Simulation summary

RPA+ on HSE06's orbitals run on polar orthorhombic HfO2, interstitial arsenic (As_i) diffusion, singly negative (remark: this method missed its lab check) finished: migration barrier (along [1 0 0]) = 0.57 eV